{"formula": "MnIn2HfO6", "sg": "R3", "xc": "r2SCAN + SOC", "magnetic anisotropy constant [MJ/m³]": -0.12, "magnetic anisotropy energy [meV per magnetic atom]": -0.090}
{"formula": "InAlS2", "sg": "C2/m", "xc": "DFT-HSE06", "computed band gap [eV]": 2.0}
{"formula": "Cs4NiP2S8", "sg": "P-1", "xc": "r2SCAN+rVV10", "distance to the next valence band [eV]": 0.00}
{"formula": "CsRbAgBi", "sg": "Amm2", "xc": "SCAN", "mean electron effective mass [electron masses]": 0.20}